First-principles data

W5B21 (space group P63/m)
functional: HSE06+D3
remark: perhaps far from converged in the k-mesh; in the model cell's axes, which needn't be the real crystal's
single-crystal elastic constant C11: 693 GPa
single-crystal elastic constant C12: 114 GPa
single-crystal elastic constant C13: 158 GPa
single-crystal elastic constant C33: 609 GPa
single-crystal elastic constant C44: 300 GPa
single-crystal elastic constant C66: 290 GPa

Ti2TaMoGeSi (space group P4mm), 1 + 1 superlattice
functional: SevenNet-l3i5 (machine-learned potential)
single-crystal elastic constant C11: 201.8 GPa
single-crystal elastic constant C12: 213.6 GPa
single-crystal elastic constant C13: 127.5 GPa
single-crystal elastic constant C33: 261.8 GPa
single-crystal elastic constant C44: 40.41 GPa
maximum zone-centre phonon frequency ω_max of the modelled cell: 376.9 cm^-1